Calculated properties

At the r²SCAN level, Ti<sub>2</sub>Ir<sub>4</sub>Ni<sub>2</sub>B (space group I4/mmm) shows a volume of the unit cell of 231.8 Å³, a number of formula units Z of 2 and a volume per atom of 12.88 Å³.

According to r²SCAN, Pt<sub>3</sub>AuBi<sub>8</sub> (space group R-3) has a conventional cell volume (hexagonal axes) of 953.6 Å³, a number of atoms in the cell of 36 and a volume per atom of 26.49 Å³.

At the vdW-DF3-opt2 level, Cs<sub>2</sub>BaSrTe<sub>2</sub>F<sub>2</sub> (space group P4mm) shows a unit cell volume of 256.9 Å³ and a number of atoms in the cell of 8.

At the MACE-MPA-0 (machine-learned potential) level, Al2S3 (space group Pbcn) shows a unit cell volume (Z = 4) of 344.7 Å³.

According to GGA-PBEsol, sodium tantalum oxide (space group R3c) has a unit cell volume (hexagonal axes, 30 atoms) of 355.7 Å³.

According to SevenNet-0 (machine-learned potential), Tl<sub>2</sub>PBr (space group P4/mmm) has a unit cell volume of 100.9 Å³ and a number of atoms in the cell of 4.

At the r²SCAN level, Co<sub>3</sub>Ni<sub>4</sub>Pt (space group Pmmm) shows a unit-cell volume of 90.88 Å³ and a number of formula units Z of 1.

At the PET-OMATPES (a learned potential that was trained on r2SCAN), at its own relaxed structure and not DFT's level, hausmannite (trimanganese tetroxide) shows a cell volume of 314.7 Å³ and a number of formula units Z of 4.

At the DFT-LDA level, Ba<sub>6</sub>Al<sub>4</sub>(B<sub>6</sub>O<sub>13</sub>)(B<sub>6</sub>O<sub>14</sub>)(BO<sub>3</sub>)<sub>2</sub> (space group P-1) shows a cell volume of 1363 Å³ and a number of formula units Z of 2.

According to SevenNet-l3i5 (machine-learned potential), BaAs<sub>2</sub> (space group P6/mmm) has a conventional cell volume (3 atoms) of 89.57 Å³ and a volume per atom of 29.86 Å³.

At the rVV10 level, ZrS2 (space group P63mc) shows a unit-cell volume of 140.1 Å³, a number of formula units Z of 2 and a volume per atom of 23.35 Å³.

At the r²SCAN level, LaAu<sub>2</sub>Si<sub>2</sub> (space group I4/mmm) shows a cell volume V (Z = 2) of 195.8 Å³.

At the GGA-PBEsol level, rock-salt LiBr (space group Fm-3m) shows a volume of the unit cell (Z = 4) of 158.3 Å³ and a volume per atom of 19.79 Å³.

At the optB88-vdW level, anti-La2O3-type magnesium nitride shows a unit-cell volume of 59.37 Å³ and a number of atoms in the cell of 5.

At the GGA-PBEsol level, Zr<sub>2</sub>Nb<sub>2</sub>Rh (space group I4/mmm) shows a unit cell volume of 181.2 Å³ and a number of formula units Z of 2.

At the r²SCAN level, Mn<sub>13</sub>Si<sub>3</sub> (space group P4mm) shows a volume of the unit cell (16 atoms) of 200.6 Å³.